Crystal, Space group, System, Functional, Result
K3NaMoWO8, P3m1, -0.5% uniaxial strain along [11-20], DFT (PBEsol), lowest zone-centre optic mode frequency (negative when imaginary) -37.07 cm⁻¹
tetragonal MgP, "P4_2/mnm, tetragonal", at T = 300 K, r2SCAN meta-GGA, third-order force as a percentage of the second-order force for classical thermal displacements 20; percent of heat-carrying phonon scattering due to four-phonon processes 7; percentage of κ_lat carried by phonon coherences 1